Simulation summary

| formula | symmetry | case | method | remark | result |
|---|---|---|---|---|---|
| Al2Rh2Ni3Ag | P-4m2 | - | r2SCAN | - | magnetic moment 0.20 μB/atom |
| Sc4PSe3 | Pm-3m | -1% biaxial strain in the (111) plane | HSE06 | without LO-TO splitting | maximum zone-center phonon frequency (no LO-TO splitting) 301 cm⁻¹ |
| LaYIn6 | P-6m2 | - | r2SCAN | - | theoretical band gap 0.00 eV |
| Sr3Al2P4 | C2/c | praseodymium substituting for strontium (Pr(Sr)), 4e site at (0, 0.1, 0.25), most favorable growth conditions for the defect | r2SCAN with HSE06 band edges | further charges may be stable | E_form at the VBM (q = +1) -0.73 eV; E_form at the VBM (q = 0) 0.93 eV; E_form at the VBM (q = -1) 3.13 eV; E_form at the VBM (q = -2) 5.60 eV |
| SmCo2In | Pmma | (001) facet, top layer In, then Sm | r2SCAN | - | work function Φ 3.81 eV |
| SrCe2Se4 | I-42d | (321) facet | r2SCAN | - | surface formation energy 0.62 J/m² |
| Y2Cr3O12 | Fddd | - | r2SCAN | - | single-crystal elastic constant C11 194 GPa; single-crystal elastic constant C12 44.0 GPa; single-crystal elastic constant C13 39.6 GPa; single-crystal elastic constant C22 98.8 GPa; single-crystal elastic constant C23 70.4 GPa; single-crystal elastic constant C33 87.3 GPa |
| Ba2Pt4Zn3Sn | P-4m2 | - | r2SCAN | - | plasma frequency ωp 4.27 eV; Fermi-surface rms average of vF 6.04 ×10⁵ m/s; ρ·λ 17.2 ×10⁻¹⁶ Ω m²; lowest free-carrier plasma energy 2.43 eV; maximum Drude plasma frequency 4.94 eV; ρ × λ (best axis) 13.1 ×10⁻¹⁶ Ω m² |